Calculated properties

| compound | functional | remark | result |
|---|---|---|---|
| orthorhombic Al4CO4(110)/α-GaGeTe(0001) stack | r²SCAN+rVV10 | - | work of separation per unit area 0.260 J m⁻²; shortest distance across the interface 2.93 Å; interface dipole potential step ΔV 0.506 eV |
| cubic AcH2(111)/hexagonal CaAgAs(10-10) stack | r²SCAN+rVV10 | this method failed a lab check: work of separation | work of separation per unit area 1.96 J m⁻² |
| tetragonal LuVO4(110)/cubic BaS(100) stack | r²SCAN+rVV10 | - | work of separation per unit area 0.538 J m⁻²; shortest distance across the interface 2.62 Å; interface dipole potential step ΔV 1.16 eV |
| hexagonal ZrB2(11-20)/trigonal Cs2PtC2(10-10) stack | r²SCAN+rVV10 | this method failed a lab check: work of separation | work of separation per unit area 0.91 J m⁻² |